Simulation summary

## VCrMnGe (space group No. 216)
HSE results
computed energy band gap: 0.0 eV

## CuAl₂Se₄ (space group No. 111)
r²SCAN results
volume-normalized absorption cross section of a small nanosphere in water (400–700 nm): 2.9 μm²/μm³
volume-normalized absorption cross section of a small nanosphere in water (700–1350 nm): 17 μm²/μm³

## Pb4Sn2TaAsO13 (space group P21)
r²SCAN results
incompressibility: 143 GPa

## Nb5Ru6Ge (space group Immm)
r²SCAN results
electric field gradient Vzz at Ge: -2.01 ×10²¹ V/m²
EFG asymmetry parameter η at the Ge site: 0.31
abs(CQ) for Ge: 9.54 MHz
highest NQR transition frequency for Ge: 1.58 MHz

## C₁₀H₂₄AlN₃ (space group No. 2)
r²SCAN+rVV10 results
electric field gradient Vzz at Al: 4.92 ×10²¹ V/m²
EFG asymmetry parameter η at the Al site: 0.46
abs(CQ) for Al: 17.4 MHz
highest NQR transition frequency for Al: 5.03 MHz

## hexagonal cadmium sulfide (0001)B/rhombohedral bismuth selenide (0001), fit 2
r²SCAN+rVV10 results
interface separation energy: 0.424 J/m2
shortest distance across the interface: 3.03 angstrom
interfacial dipole shift: 0.364 eV

## Hf₆Co₇Al₁₆ (space group No. 225)
r²SCAN results
maximum phonon frequency: 414 cm⁻¹
average phonon frequency ⟨ω⟩: 240 cm⁻¹
Debye temperature from the mean phonon frequency: 460 K
widest gap in the phonon density of states: 25 cm⁻¹
vibrational zero-point energy: 44.6 meV/atom
heat capacity per unit mass at constant volume and 298 K: 0.333 J/(g K)

## HfTaB₂ (space group No. 38)
r²SCAN results
remark: metallic, and in good metals electrons carry most of the heat
carrier thermal conductivity at 300 K according to the Wiedemann–Franz law: 58 W/(m·K)
bulk/shear modulus ratio: 1.24
P-wave velocity VP: 6.21 km/s
S-wave velocity VS: 3.87 km/s
mean sound velocity vm: 4.26 km/s
θ_Debye: 555 K
minimal lattice thermal conductivity (k_min): 1.5 W/(m·K)

## SrAlInSnO6 (space group R3), -1% biaxial strain in the (11-20) plane
RS-DDH results
computed minimum direct band gap: 5.875 eV

## CaScZn₁₇ (space group No. 160)
r²SCAN results
L* value: 83
a* value: -1
b* coordinate in CIELAB colour space: -6
chroma in the CIE L*a*b* colour space: 6

## TiOCl₃ (space group No. 4)
r²SCAN+rVV10 shifted to the HSE06 gap results
lowest photon energy with direct absorption coefficient α_dir ≥ 1 μm⁻¹: 3.99 eV
computed onset–gap separation (E_onset − E_gap): 0.27 eV
lowest photon energy with direct absorption coefficient α_dir ≥ 10 μm⁻¹: 4.34 eV
coefficient of direct absorption for 589 nm light: 0.00 per μm
maximum theoretical PV efficiency for a 0.5-micrometer-thick absorber (direct absorption only): 0.2 %

## Ba3Lu2O6 (space group I4/mmm)
SCAN+rVV10 results
remark: doubtful: it includes the strain energy of another functional's geometry
formation energy from the elements: -3.4 eV atom⁻¹

## TiRhZn₂ (space group No. 216)
r²SCAN results
volume-normalized absorption cross section of a small nanosphere in water (400–700 nm): 13 μm²/μm³
volume-normalized absorption cross section of a small nanosphere in water (700–1350 nm): 3.4 μm²/μm³

## MgLa₂Co₂ (space group No. 127)
PET-OMat-S (machine-learned potential) results
mean atomic volume: 23 Å^3/atom

## Co₂C (space group No. 162)
PBEsol+DMFT results
long-time d-shell moment in the paramagnet (maximum over sites): 0.254 Bohr magnetons
largest equal-time local magnetic moment of any d shell: 1.456 Bohr magnetons
quasi-particle mass in units of the bare band mass: 1.593

## BaSe₂S (space group No. 113)
r²SCAN+rVV10 and r²SCAN results
effective longitudinal optical phonon frequency: 17 meV

## In₂PbMo₂O₈ (space group No. 166)
AM05 results
hole conductivity effective mass (directional harmonic mean): 1.377 m₀

## FePdTeO6 (space group C2)
r²SCAN+U results
n(Te 5p) per atom summed over filled states: 1.2
Te 5p-band center vs. VBM (occupied states): -6.87 eV
n(O 2p) per atom summed over filled states: 5.0
O 2p-band center vs. VBM (occupied states): -4.15 eV

## Yb2Pd(BO3)2 (space group P-1)
r²SCAN results
formation energy from the elements: -2.6 eV atom⁻¹

## Nb₃B₄ (space group No. 71), (100) in-plane biaxial strain of -1%
HSE12s results
DOS within ~0.2 eV of EF: 0.246 states/eV per atom
total energy per atom referenced to zero strain: 4.387 meV/atom
average in-plane stress (tensile positive): -6.902 GPa

## Sn(100) on CaO(001) (rock salt structure)
r²SCAN+rVV10 with HSE06 band edges results
Schottky barrier to the conduction band: 2.53 eV

## Pd₃VTe₄ (space group No. 160)
r²SCAN+rVV10 results
ħω_p: 2.57 eV
rms band velocity at the Fermi level: 4.00 ×10⁵ m/s
bulk resistivity × electron mean free path: 31.5 ×10⁻¹⁶ Ω m²
minimum unscreened plasma frequency: 2.11 eV
Drude plasma energy (maximum over directions): 2.78 eV
ρ × λ (best axis): 26.6 ×10⁻¹⁶ Ω m²

## K₂ScO₆Cl (space group No. 225)
RPA@r²SCAN results
formation energy from the elements: -1.0 eV atom⁻¹

## MgHg2Se2Te (space group Cm)
PET-OMat-S (machine-learned potential) results
Voigt–Reuss–Hill shear modulus: 14.00 GPa
Young's modulus (Voigt–Reuss–Hill average): 37.49 GPa
VRH Poisson's ratio: 0.339
longitudinal sound speed in the polycrystalline material: 3.032 km/s
transverse wave speed cT in a polycrystalline solid: 1.496 km/s
Debye temperature from elastic constants: 158.4 K

## Ni2IrGa (space group F-43m)
r²SCAN results
mean atomic volume: 12 Å^3/atom

## Cr7Al45 (space group C2/m), (001) surface, ending in half a plane of Al over Al and Al
r²SCAN results
Al surface-atom displacement along the outward normal, referenced to the slab center: 0.17 angstrom

## spinel ZnCr2S4 (space group Fd-3m), (110) surface, ending in half a plane of S over half a plane of Cr, half a plane of S and ZnCrS2
r²SCAN results
energy of occupied surface states above the valence band maximum: 0.52 eV
isotropic part of the surface stress tensor (positive for tension): -0.2 N/m

## MnBr₃ (space group No. 2)
r²SCAN+U+rVV10 shifted to the HSE06 gap results
index of refraction at 589 nm along a principal axis tilted 28° from a: 2.66
refractive index at 34° from [001] at a wavelength of 589 nm: 2.42
principal refractive index at 589 nm (54° from b): 1.94

## FeGaSbO₆ (space group No. 15)
r²SCAN+U results
magnitude of the Fe spin magnetic moment with spin-orbit coupling: 4.03 Bohr magnetons
net spin moment with SOC: 1.00 μB per formula unit

## Nb₃GaC₂ (space group No. 194)
r²SCAN results
interband ε2 at 3 eV: 15
interband ε2 at 5 eV: 11

## NaNiGaF₆ (space group No. 102)
r²SCAN+U results
formation energy from the elements: -2.8 eV atom⁻¹

## P₂Se (space group No. 8)
HSE results
computed energy band gap: 1.1 eV